1. diamminemagnesium chloride (Imma): derived from diffusion Monte Carlo on cohesion (with LDA's fixed nodes) and from the RPA on formation and cohesion (on r²SCAN's orbitals) shortfall of the RPA's cohesive energy 0.14 eV per atom
2. SrCa2Sb2 (P-3m1): derived from diffusion Monte Carlo on cohesion (with LDA's fixed nodes) and from the RPA on formation and cohesion (on r²SCAN's orbitals) shortfall of the RPA's cohesive energy 0.11 eV per atom